First-principles data

Q: What does HSE06 give for orthorhombic MgB₄ (Pnma, orthorhombic) (under biaxial strain of +1.2% in the (100) plane)?
A: The longest B–X distance (X = first-shell neighbor) is 1.827 angstrom and the ε⊥ (normal to the (100) plane) is -0.950 %.